Simulation summary

[r²SCAN] V6Ga2N (P-3m1): magnetic moment per formula unit = 0.00 μB
[r²SCAN] ScVO4 (P2/c): total spin moment = 0.00 μB per formula unit
[r²SCAN] NaAgAl2S4 (Pc): total magnetic moment per formula unit = 0.00 μB
[r²SCAN] BaLaAuS3 (Pnma): net magnetic moment = 0.00 μB/formula unit
[r²SCAN] VFeCo (I4mm): net magnetic moment = 2.91 μB per formula unit
[r²SCAN] CaN9 (I422): net moment m per formula unit = 0.00 Bohr magnetons
[GGA-PBE] MnFeVTe3 (R3m): net moment = 0.00 μB/formula unit
[r²SCAN+rVV10] Mg4Sb3As5 (Cm): magnetic moment = 0.00 μB per formula unit
[r²SCAN] FeCo4In5 (P4/mmm) (remark: other calculations of this phase find no net moment): total magnetic moment per formula unit = 5.78 μB
[r²SCAN] RaBiO3 (Pm-3m): net moment m per formula unit = 0.00 Bohr magnetons
[GGA-PBEsol] ZrVCl6 (Fm-3m) (remark: not the ground state): magnetic moment = 3.00 μB/formula unit
[PBE+U] Ga2V2O7 (Fd-3m): magnetic moment = 0.00 μB per formula unit
[r²SCAN] TiCo6Ge6 (P6/mmm) (remark: the magnetic order is undecided): total spin moment per formula unit = 0.00 μB
[r²SCAN] WMn3B4 (Pmm2): net moment = 6.86 μB/formula unit
[PBE0] Ba7Ca8Ni(O2)16 (P1) (remark: the magnetic order is undecided): magnetic moment per formula unit = 2.00 μB
[r²SCAN] Ca2IrSi (R3m): magnetic moment = 0.00 μB/formula unit
[r²SCAN+rVV10] Ba2OsH6 (Fm-3m): net moment m per formula unit = 0.00 Bohr magnetons
[GGA-PBE] IrCoNiAl3 (P3m1) (remark: another spin order may be lower): total spin moment = 0.54 μB/formula unit
[r²SCAN+rVV10] InS (Fm-3m): magnetic moment per formula unit = 0.00 μB
[r²SCAN] La4RuSi5O18 (P1): magnetic moment = 0.00 μB/formula unit
[r²SCAN] Mg5Hg3F12 (P-31m): total magnetic moment per formula unit = 0.00 μB
[r²SCAN+rVV10] CsKBiS2 (Pc): total magnetic moment per formula unit = 0.00 μB
[HSE] Hf2MnFeRu4 (I4/mmm) (remark: another spin order may be lower): magnetic moment = 7.80 μB per formula unit
[r²SCAN+rVV10] LaAgSnSe3 (P3m1): magnetic moment = 0.00 μB per formula unit
[r²SCAN] Ti2Ru (I4/mmm): total magnetic moment = 0.00 μB/formula unit
[r²SCAN] KCo2P2 (I4/mmm): magnetic moment = 0.00 μB per formula unit
[r²SCAN] Co3GaGe2 (P6/mmm): total spin moment = 0.00 μB per formula unit
[GGA-PBEsol] AlTiNbO6 (I4): magnetic moment = 0.00 μB/formula unit
[r²SCAN] ScCrC2 (P63/mmc): total moment μ_tot = 0.00 μB per formula unit
[HISS] V3HfSSe7 (Cm) (remark: another spin order may be lower): net magnetic moment = 3.66 μB/formula unit
[LAK] KFeO3 (Pm-3m): magnetic moment = 4.55 μB per formula unit
[GGA-PBEsol] CaNH (R3m): magnetic moment = 0.00 μB/formula unit